DFT results

| formula | symmetry | case | method | remark | result | experiment |
|---|---|---|---|---|---|---|
| KCu2H3Se2O10 | C2/m, No. 12 | - | r2SCAN | - | net spin moment 0.1 Bohr magnetons per atom | - |
| MgHfPt2Sb2 | I-42d, No. 122 | - | r2SCAN | - | bulk modulus B 123 GPa | - |
| anti-PbCl2-type Rb2Te | - | - | r2SCAN | - | density 3.54 g/cm³; energy above the convex hull of competing phases 8 meV atom⁻¹; cohesive energy of the solid 2.45 eV per atom | Rb2Te (phase not stated): density 3.62 g/cm³ (pycnometric) |
| InBiSe2 | R3m, No. 160 | R3m order with 55% unlike pairs | HSE06 | doubtful: it includes the strain energy of another functional's geometry | total energy minus that of the R3m configuration in which 40% of pairs are unlike 29.87 meV atom⁻¹ | - |
| chalcopyrite-type CuPN2 | - | - | PBEsol | - | volume per atom 9 Å³ per atom | - |
| delafossite CuCoO2 | R-3m, No. 166 | - | r²SCAN+U | without LO-TO splitting | ω_max(Γ) 741 cm-1 | - |
| kagome FeSn | - | at 600 K | r2SCAN | - | frequency below which phonons contribute 50% of κL 66 cm-1; frequency below which phonons contribute 90% of κL 210 cm-1 | - |
| Ni5RhZn4 | P4/mmm, No. 123 | - | r2SCAN | - | site-resolved magnetic moment (Rh) 0.87 μ_B | - |
| Pd5Ge | C2/m, No. 12 | - | r2SCAN | - | E_f -0.3 eV per atom | - |
| CoAlCr4S8 | F-43m, No. 216 | - | r2SCAN | - | largest on-site spin moment (sphere-integrated) 2.77 μ_B | - |
| CaGe4O9 | C2, No. 5 | - | r2SCAN | - | volume per atom 12 Å³ per atom | - |
| TlMgRuF6 | Cm, No. 8 | - | r2SCAN | - | Tl 6s electron count per atom (filled states) 1.9; thallium 6s band centre (filled states only, valence band top at zero) -4.44 eV; Tl 6p electron count per atom (filled states) 0.4; thallium 6p band centre (filled states only, valence band top at zero) -5.15 eV; Ru 4d electron count per atom (filled states) 6.0; ruthenium 4d band centre (filled states only, valence band top at zero) -2.37 eV | - |